DFT results

We ran PET-OMat-S (machine-learned potential) on chalcopyrite ZnSnSb<sub>2</sub> and found that its cell volume (16 atoms) is 525.1 Å³.
When Sn<sub>3</sub>Ge<sub>3</sub>Si<sub>2</sub> in R3m is calculated with PET-OMAD-S (machine-learned potential), the unit-cell volume (hexagonal axes) is 626.1 Å³, the number of formula units Z is 3 and the volume per atom is 26.09 Å³.